Simulation summary

Task: estimate the r²SCAN result for YZn5 (P6/mmm).
Answer: electrical resistivity at 300 K 16.0 micro-ohm cm

Task: estimate the r²SCAN result for RhCu7 (No. 123).
Answer: electrical resistivity at 300 K 5.8 micro-ohm cm

Task: estimate the r²SCAN result for SrGa3Si (No. 107).
Answer: electrical resistivity at 300 K 17.3 micro-ohm cm

Task: estimate the r²SCAN result for Ti3ZnC (No. 221).
Answer: electrical resistivity at 300 K 32.0 micro-ohm cm

Q: What does PBEsol with spin–orbit coupling give for C14 MgIr2?
A: The electrical resistivity at 300 K is 50.0 micro-ohm cm.